Calculated properties

La3YMg (C2/m) by DFT-r2SCAN -> log-log slope of magnetic moment versus volume 1.94, bulk modulus (K) 28.8 GPa
orthorhombic Y$_4$InGa$_3$ (Pmm2) by DFT-r2SCAN -> log-log slope of magnetic moment versus volume -0.34, bulk modulus (K) 69.1 GPa